DFT results

Formula; Space group; System; Theory; Remark; Result
Nb2CSe2; R-3m; (0001) plane strained biaxially by +2%; r2SCAN+D3(BJ); doubtful: the average over energy may be far from the value at the Fermi level itself, and can even change the other way; electronic DOS in a window of about ±0.2 eV centered on the Fermi energy 0.245 states/eV per atom
InCuTiMg; -; (110)-oriented film, ~11 Å thick, outermost In replaced by Sn; DFT (PBEsol); -; "electronic DOS in a window of about ±0.2 eV centered on the Fermi energy 0.769 states/eV per atom; electron spin polarization in an energy window around EF -5.82 %; largest single-site spin moment (m_max) 0.471 μ_B"
Ga2GeTe4; I-4m2; -; DFT (PBEsol); -; electronic DOS in a window of about ±0.2 eV centered on the Fermi energy 0.609 states/eV per atom
Ag2AuPt; R-3m; (11-20) slab, 5.6 Å thick; DFT (PBEsol); doubtful; electronic DOS in a window of about ±0.2 eV centered on the Fermi energy 0.531 states/eV per atom
Ti4C3O; Cmmm; -; r2SCAN meta-GGA; -; electronic DOS in a window of about ±0.2 eV centered on the Fermi energy 0.309 states/eV per atom
SnTi2NbS8; C2; two-dimensional crystal, 3-layer stack; rev-vdW-DF2; -; electronic DOS in a window of about ±0.2 eV centered on the Fermi energy 0.351 states/eV per atom
CrNbP; P-62m; -; DFT-LDA; -; "electronic DOS in a window of about ±0.2 eV centered on the Fermi energy 0.882 states/eV per atom; largest single-site spin moment (m_max) 0.000 μ_B"
Cu4AuU; F-43m; +0.8% uniaxial strain parallel to [001]; HSE06 hybrid DFT; not the ground state; "electronic DOS in a window of about ±0.2 eV centered on the Fermi energy 0.508 states/eV per atom; electron spin polarization in an energy window around EF 9.26 %; largest single-site spin moment (m_max) 1.922 μ_B"